DFT results

## PdSeO3 in P21/m, Cl on O's site, site 4f at 0.3 0.54 0.29
hybrid DFT (HSE06) results
remark: further charges may be stable
(+1/0) CTL above the VBM: 1.22 eV
(+1/0) CTL below the CBM: 1.62 eV

## ordered Mg0.25Hg0.25Cd0.5Se in I-42m, tetragonal, Hg-site La
r2SCAN+rVV10 with HSE06 band edges results
(+1/0) CTL above the VBM: 1.59 eV
(+1/0) CTL below the CBM: 0.01 eV

## bixbyite In2O3, pair made of O-site N and In-site Zn
DFT (r2SCAN) results
remark: at or just beyond a band edge in HSE06
(−1/−2) CTL above the VBM: 2.10 eV

## ZnBr2 in I41/acd, tetragonal, Zn self-interstitial
r2SCAN+rVV10 with HSE06 band edges results
remark: further charges may be stable
(+2/+1) CTL above the VBM: 2.37 eV
(+2/+1) CTL below the CBM: 2.14 eV
(+1/0) CTL above the VBM: 2.60 eV
(+1/0) CTL below the CBM: 1.91 eV

## HgCuAgGeS4 in I-4, tetragonal, Hg-site Tm
DD-RSH-CAM results
remark: 4f levels left out
(+1/0) CTL above the VBM: 1.34 eV
(+1/0) CTL below the CBM: 0.00 eV

## Au3K3Sb2 in R-3m, rhombohedral, K-site Ba, Wyckoff 6c, x = 0, y = 0, z = 0.42
r2SCAN+rVV10 with HSE06 band edges results
remark: further charges may be stable
(+1/0) CTL above the VBM: 1.38 eV
(+1/0) CTL below the CBM: 0.01 eV

## ZnSnSb2 in I-42d, Al on Sn's site
hybrid DFT (HSE06) results
(0/−1) CTL above the VBM: 0.02 eV
(0/−1) CTL below the CBM: 0.56 eV

## Ga2CuAgTe2Se2 in C2, monoclinic, Ag-site Sr
hybrid DFT (HSE06) results
(+1/0) CTL above the VBM: 1.19 eV
(+1/0) CTL below the CBM: 0.00 eV

## BeCd3Te4 in P-43m, cubic, Be-site Li
DD-RSH-CAM results
(0/−1) CTL above the VBM: 0.13 eV
(0/−1) CTL below the CBM: 2.32 eV

## Sb2S3 in P-1, triclinic, S on the Sb site, 2i site at (0.06, 0.14, 0.15)
hybrid DFT (HSE06) results
(+1/−1) CTL above the VBM: 1.17 eV
(+1/−1) CTL below the CBM: 1.27 eV

## AlInMgTe4 in I-4, tetragonal, missing Te atom
DD-RSH-CAM results
(+2/0) CTL above the VBM: 0.84 eV
(+2/0) CTL below the CBM: 1.68 eV

## DyRbO2 in R-3m, rhombohedral, O self-interstitial
r2SCAN with HSE06 band edges results
remark: further charges may be stable; 4f levels left out
(+1/0) CTL above the VBM: 0.91 eV
(+1/0) CTL below the CBM: 4.17 eV
(0/−2) CTL above the VBM: 3.17 eV
(0/−2) CTL below the CBM: 1.90 eV

## La4Si2O7Se3 in I41/amd, tetragonal, missing O atom, site multiplicity 16, Wyckoff letter h, frac. coords 0 0.03 0.17
r2SCAN with HSE06 band edges results
remark: further charges may be stable
(+2/0) CTL above the VBM: 1.35 eV
(+2/0) CTL below the CBM: 1.98 eV

## PtZnF6 in R-3, rhombohedral, Zn-site Li
hybrid DFT (HSE06) results
remark: further charges may be stable
(0/−1) CTL above the VBM: 0.66 eV
(0/−1) CTL below the CBM: 3.70 eV

## cubic Sc2O3, pair made of O-site N and Sc-site Si
hybrid DFT (HSE06) results
(+2/+1) CTL above the VBM: 1.96 eV
(+2/+1) CTL below the CBM: 3.73 eV
(+1/0) CTL above the VBM: 2.12 eV
(+1/0) CTL below the CBM: 3.57 eV
(0/−2) CTL above the VBM: 5.22 eV
(0/−2) CTL below the CBM: 0.48 eV

## AuOF in R-3, rhombohedral, O-site Cl
hybrid DFT (HSE06) results
(+1/0) CTL above the VBM: 2.30 eV
(+1/0) CTL below the CBM: 0.93 eV